r2SCAN meta-GGA run on Hf4InPd15 in P4/mmm finished: calculated band gap with spin-orbit coupling = 0.00 eV
r2SCAN meta-GGA run on MgNaO7P2Rb in Pna21 finished: energy above hull = 0.0 meV/atom, cohesive energy = 5.13 eV/atom, density = 2.83 g/cm³
r2SCAN meta-GGA run on Pd2Ga in P63/mmc finished: bulk modulus = 169 GPa
r2SCAN meta-GGA run on BaSrMg2Sn2 in P-3m1 finished: unscreened plasma energy of free electrons = 1.52 eV, least unscreened plasma energy over polarisations = 1.43 eV, lowest plasmon = 10.72 eV, interband onset = 0.52 eV, sunlight absorbed by an opaque piece = 51 %, daylight through a 10 nm film = 23 %